Ti₄C₅ [No. 87] by PBEsol+DMFT → electronic heat capacity coefficient γ 8.424 mJ/(mol K²)